{"formula": "KRuS2", "sg": "C2/c", "xc": "r2SCAN+rVV10", "magnetic moment per formula unit [μB]": 0.00}